DFT results

Q: What does DFT (PBE) give for Ti3Mg2Ba2O10 [P4/mmm, #123]?
A: The conventional cell volume is 201.3 Å³ and the number of formula units Z is 1.

Q: What does DFT (r2SCAN) give for rock salt CsF?
A: The conventional cell volume is 217.5 Å³ and the number of formula units Z is 4.